First-principles data

Within r²SCAN with HSE06 band edges, F_S in Mg2ZnSeS2 (Cmc21) (remark: further charges may be stable) is found to have an emission bandwidth at 300 K for hole capture by a center of charge -1 of 0.58 eV.
F on O's site in Ba2BiTaO6 (C2/m) (site 8j at 0.03 0.27 0.31) was studied in r²SCAN with HSE06 band edges (remark: The perfect crystal gains by a distortion that a defect or a carrier set off in another calculation, so it is probably unstable at 0 K, and these numbers are for the undistorted form), where its emission bandwidth at 300 K for hole capture by a center of charge 0 equals 0.71 eV.